trigonal CaHfS₃ in P3m1 / r2SCAN meta-GGA / cell volume (5 atoms) 110.0 Å³
orthorhombic ordered InP₀.₈Sb₀.₂ in Imm2 / r2SCAN+D3(BJ)-ATM+SOC / unit cell volume (20 atoms) 541.6 Å³
orthorhombic La₂HfTe₄Se in Pnma / r2SCAN+rVV10 / unit cell volume (Z = 4) 938.6 Å³
orthorhombic ZrCoP in Pnma / r2SCAN meta-GGA / volume of the unit cell (Z = 4) 165.5 Å³
cubic perovskite KNbO₃ / r2SCAN meta-GGA / unit cell volume 63.84 Å³ / number of atoms in the cell 5 / volume per atom 12.77 Å³
rhombohedral Li₃BO₃ in R3c / r2SCAN meta-GGA / volume of the unit cell (hexagonal axes, Z = 6) 342.7 Å³ / volume per atom 8.160 Å³
rhombohedral Na₂CdSnBr₆ in R3 / AM05 / conventional cell volume (hexagonal axes, Z = 3) 938.0 Å³ / volume per atom 31.27 Å³
tetragonal Pb₃O₂Se in I4/mmm / MACE-MPA-0 (machine-learned potential) / unit cell volume (12 atoms) 272.7 Å³
YPt2Cu3 in Imm2 / r2SCAN meta-GGA / cell volume V 189.6 Å³ / number of atoms in the cell 12
B2 CoGa in Pm3̄m / r2SCAN meta-GGA / unit-cell volume (2 atoms) 23.36 Å³
tetragonal RaBaBi in I4/mmm / r2SCAN meta-GGA / volume of the conventional unit cell (12 atoms) 577.0 Å³
orthorhombic NbAg₂ in Immm / WC / unit cell volume (6 atoms) 101.4 Å³
monoclinic PbIr₂Se₄ in C2/m / r2SCAN+rVV10 / unit-cell volume 335.4 Å³ / number of atoms in the cell 14
Sn in Ia-3 / PET-OMat-S (machine-learned potential) / unit cell volume (16 atoms) 526.5 Å³
rhombohedral MgPdO₃ in R3̄ / HSE06 hybrid DFT / unit cell volume (hexagonal axes) 312.4 Å³ / number of formula units Z 6
monoclinic HfPt₂Se₆ in C2/m / rev-vdW-DF2 / volume of the unit cell 420.4 Å³ / number of formula units Z 2
trigonal Al₆PAs₃Sb₂ in P3m1 / DFT (PBEsol) / cell volume (12 atoms) 292.7 Å³
tetragonal Pb₃HgS₄ in P4/mmm / revTPSS / volume of the unit cell (8 atoms) 202.6 Å³
trigonal Hf₃B₂O in P3m1 / r2SCAN meta-GGA / conventional cell volume (Z = 1) 75.72 Å³
Cs2Mo5O16 in C2/c / r2SCAN meta-GGA / conventional cell volume (Z = 4) 1461 Å³ / volume per atom 15.88 Å³
LaIrP in I41md / PET-OMat-S (machine-learned potential) / unit cell volume (12 atoms) 251.0 Å³
tetragonal BaCu₂PdO₄ in P4/mmm / r2SCAN meta-GGA / unit cell volume 123.9 Å³ / number of atoms in the cell 8 / volume per atom 15.49 Å³
orthorhombic TiNF in Pmmn / r2SCAN+rVV10 / unit cell volume 68.16 Å³ / number of formula units Z 2 / volume per atom 11.36 Å³
SnPbSi2O8 in Cmmm / optB88-vdW / unit cell volume 254.0 Å³ / number of formula units Z 2 / volume per atom 10.58 Å³